{"formula": "TiWNiAl5", "sg": "P2", "xc": "DFT-r2SCAN", "unit-cell volume (Z = 1) [Å³]": 116.2}